{"formula": "CoZrMg", "sg": "Cmcm", "xc": "DFT (PBEsol)", "lowest optical phonon frequency at Γ (imaginary shown as negative) [1/cm]": 93.88}